First-principles data

formula & symmetry & functional & result \\
\hline
Hf2TiNbN4 & Pmmm & AM05 & unit cell volume (Z = 1) 86.01 Å³; volume per atom 10.75 Å³ \\
InGaAl2O6 & Cm, #8 & MACE-MPA-0+D3(BJ) (machine-learned potential) & unit cell volume 217.8 Å³; number of formula units Z 2 \\
K2MnH6 & Fm-3m, #225 & DFT-LDA & unit cell volume 481.1 Å³; number of formula units Z 4 \\
CaW3O9 & Cmcm, #63 & DFT (r2SCAN) & unit cell volume 723.8 Å³; number of formula units Z 4 \\
TiCu3Al & Cmcm, #63 & SG4 & unit cell volume 258.0 Å³; number of atoms in the cell 20 \\
CdZn3S3Te & P3m1, #156 & Stillinger-Weber (force field) & unit cell volume 186.4 Å³; number of formula units Z 1 \\
Hg6TaTe4F9 & P3m1, #156 & DFT (r2SCAN) & unit cell volume (Z = 1) 523.6 Å³ \\
Ni2Al & Pnma & DFT (r2SCAN) & unit cell volume 134.6 Å³; number of formula units Z 4; volume per atom 11.22 Å³ \\
ZrPbPtS6 & P3m1, #156 & rVV10 & unit cell volume (9 atoms) 200.8 Å³; volume per atom 22.31 Å³ \\
WMoIrCo & Pmmm & DFT (PBEsol) & unit cell volume (Z = 1) 54.71 Å³ \\
Cs2(AsF6)F & P4/nmm & DFT (r2SCAN) & unit cell volume 424.0 Å³; number of formula units Z 2; volume per atom 21.20 Å³ \\
ZrTi3Si2Ge2 & Pm, #6 & DFT (r2SCAN) & unit cell volume 129.2 Å³; number of formula units Z 1; volume per atom 16.15 Å³ \\
SrCaMgSbP & Cmc2_1, #36 & r2SCAN+rVV10 & unit cell volume 569.8 Å³; number of formula units Z 4; volume per atom 28.49 Å³ \\
AlB3P2As2 & Cmm2, #35 & hybrid DFT (HSE06) & unit cell volume (16 atoms) 236.1 Å³; volume per atom 14.75 Å³ \\
IrAl6 & I4/mmm, #139 & PET-OMat-S (machine-learned potential) & unit cell volume (14 atoms) 221.5 Å³ \\
ScNi2BeZn2 & P6/mmm, #191 & DFT (r2SCAN) & unit cell volume 234.9 Å³; number of formula units Z 3 \\
Ba12BiV7O32 & Cm, #8 & DFT (r2SCAN) & unit cell volume 1686 Å³; number of formula units Z 2; volume per atom 16.21 Å³ \\
NaAgO2 & Pnma, #62 & r2SCAN+rVV10 & unit cell volume (16 atoms) 200.6 Å³ \\
BN & P-6m2, #187 & vdW-DF-cx & unit cell volume (Z = 2) 34.22 Å³ \\
Sr2Cu2CoO2S2 & I4/mmm & hybrid DFT (HSE06) & unit cell volume 283.3 Å³; number of atoms in the cell 18 \\
RbLiBeCl4 & P2_1/m, #11 & DFT (r2SCAN) & unit cell volume (Z = 2) 328.6 Å³ \\
PClF4 & Cmcm & r2SCAN+D4 & unit cell volume 396.0 Å³; number of formula units Z 4 \\
Bi2GeSb2Te4 & P-3m1, #164 & r2SCAN+D4 & unit cell volume 290.4 Å³; number of formula units Z 1 \\
In2Al2AsSb3 & Amm2, #38 & PBE+D3(BJ) & unit cell volume 487.0 Å³; number of formula units Z 2; volume per atom 30.44 Å³ \\
V8Au & I4/mmm, #139 & PET-OMAD-S (machine-learned potential) & unit cell volume 240.7 Å³; number of atoms in the cell 18 \\
Al3NP2 & P3m1, #156 & PET-OMat-S+D3(BJ) (machine-learned potential) & unit cell volume (6 atoms) 100.1 Å³ \\
Nb6FeRu & Pm-3, #200 & WC & unit cell volume 130.2 Å³; number of atoms in the cell 8 \\
Ge2Si & C2 & PET-OMat-S (machine-learned potential) & unit cell volume (24 atoms) 492.4 Å³ \\
LuTh2Te7 & P2_1/m, #11 & r2SCAN+rVV10 & unit cell volume 648.6 Å³; number of formula units Z 2; volume per atom 32.43 Å³ \\
Zn4Te3S & Amm2, #38 & DFT (PBEsol) & unit cell volume 430.9 Å³; number of formula units Z 2 \\
GaAlB3N5 & R3m & DFT (PBEsol) & unit cell volume (hexagonal axes, Z = 3) 234.8 Å³; volume per atom 7.827 Å³ \\
Cd2ZnS2Se & P3m1, #156 & MACE-MPA-0 (machine-learned potential) & unit cell volume (Z = 1) 152.6 Å³ \\